Simulation summary

With DFT-LDA, we obtain for A15 Nb3Ge a unit cell volume (Z = 2) of 129.4 Å³ and a volume per atom of 16.18 Å³.
Calculations on InCuS2 [R-3m] with r²SCAN yield a unit cell volume (hexagonal axes, 12 atoms) of 273.2 Å³.
With GGA-PBEsol, we obtain for Co7TaTiHf5CaSb7As [R3m] a unit cell volume (hexagonal axes) of 1268 Å³ and a number of formula units Z of 3.
With DFT-LDA, we obtain for ZnCdO2 [Pmc2_1] a unit cell volume of 106.9 Å³ and a number of formula units Z of 2.